At the DFT (PBEsol) level, Ti$_2$Hf$_3$WC$_3$ in P3m1, no. 156 shows a cell volume V of 128.6 Å³ and a number of atoms in the cell of 9.
According to DFT (PBEsol), Co$_2$PtAl$_4$ in Imm2, no. 44 has a unit cell volume (14 atoms) of 184.5 Å³.